DFT results

## Ba5Ga2Bi5 in C2/m
r2SCAN+rVV10 results
unit-cell volume: 888.5 Å³
number of formula units Z: 2
volume per atom: 37.02 Å³

## Cd₂SSe in P4̄m2
DFT (PBEsol) results
unit cell volume: 105.9 Å³
number of formula units Z: 1
volume per atom: 26.47 Å³